Sr2Cu3GaSn4 in P-4m2 by r²SCAN => quadrupole coupling size (Ga) 16.9 MHz, highest NQR line (Ga) 8.43 MHz
Mn3Co2RuAs3 in Amm2 by r²SCAN => quadrupole coupling size (Ru) 13.0 MHz, highest NQR line (Ru) 3.84 MHz
Mg3Ru2IrSn3 in P-62m by r²SCAN => quadrupole coupling size (Ru) 48.5 MHz, highest NQR line (Ru) 14.6 MHz, field gradient Vzz (Sn) 12.0 ×10²¹ V/m², field gradient's asymmetry (Sn) 0.14
NaLi3NiTeO6 in C2 by r2SCAN+U => quadrupole coupling size (Ni) 4.28 MHz, highest NQR line (Ni) 2.18 MHz, field gradient Vzz (Te) -1.92 ×10²¹ V/m², field gradient's asymmetry (Te) 0.37
Ti2VFe5B2 in P4/mbm by r²SCAN => quadrupole coupling size (V) 1.40 MHz, highest NQR line (V) 0.300 MHz, field gradient Vzz (B) -0.02 ×10²¹ V/m²
Mg2ZrZn in P4mm by r²SCAN => quadrupole coupling size (Zn) 2.15 MHz, highest NQR line (Zn) 0.645 MHz
ZrMoN2 in Pnma by r²SCAN => quadrupole coupling size (Mo) 0.988 MHz, highest NQR line (Mo) 0.261 MHz
Cr2NiIr9 in P4/mmm by r²SCAN => quadrupole coupling size (Ni) 2.18 MHz, highest NQR line (Ni) 1.09 MHz
Sc2MoRh5B2 in P4/mbm by r²SCAN => quadrupole coupling size (Mo) 1.18 MHz, highest NQR line (Mo) 0.353 MHz, field gradient Vzz (B) -0.36 ×10²¹ V/m², field gradient's asymmetry (B) 0.69, quadrupole coupling size (B) 0.352 MHz, highest NQR line (B) 0.190 MHz
Pd8AlBi2 in C2/m by r²SCAN => quadrupole coupling size (Bi) 151 MHz, highest NQR line (Bi) 24.8 MHz
Sc3NiAl2C in Fd-3m by r²SCAN => quadrupole coupling size (Ni) 7.92 MHz, highest NQR line (Ni) 3.96 MHz, field gradient Vzz (Al) 0.16 ×10²¹ V/m², field gradient's asymmetry (Al) 0.00, quadrupole coupling size (Al) 0.571 MHz, highest NQR line (Al) 0.171 MHz
Cs2KNpCl6 in R-3m by r2SCAN+U => quadrupole coupling size (K) 0.359 MHz, highest NQR line (K) 0.180 MHz, field gradient Vzz (Cl) 1.73 ×10²¹ V/m², field gradient's asymmetry (Cl) 0.06, quadrupole coupling size (Cl) 3.41 MHz, highest NQR line (Cl) 1.71 MHz